| Compound | Space group | Method | Result |
|---|---|---|---|
| Rb<sub>2</sub>SCl<sub>4</sub>Br<sub>2</sub> | I4/mmm | GGA-PBEsol | unit cell volume (18 atoms) 501.7 Å³; volume per atom 27.87 Å³ |
| YVCu2Te4 | P2/m | PET-OMat-S (machine-learned potential) | unit cell volume 215.4 Å³; number of formula units Z 1; volume per atom 26.93 Å³ |
| GeSi<sub>5</sub> | P3m1 | GGA-PBEsol | unit cell volume (6 atoms) 123.2 Å³ |
| 2H-silicon | - | PET-OMAD-S (machine-learned potential) | unit cell volume 80.13 Å³; number of atoms in the cell 4 |
| Ca6S5Te | C2/m | HSE | unit cell volume 591.5 Å³; number of formula units Z 2; volume per atom 24.65 Å³ |
| rubidium copper titanium selenide (Rb<sub>2</sub>Cu<sub>2</sub>TiSe<sub>4</sub>) | Ibam | r2SCAN+rVV10 | unit cell volume (36 atoms) 901.4 Å³; volume per atom 25.04 Å³ |
| Ba2OsN2 | I4/mmm | PET-OMat-S (machine-learned potential) | unit cell volume (Z = 2) 235.8 Å³ |
| strontium bismuth fluoride (SrBiF<sub>7</sub>) | P2<sub>1</sub> | r²SCAN | unit cell volume 309.4 Å³; number of atoms in the cell 18 |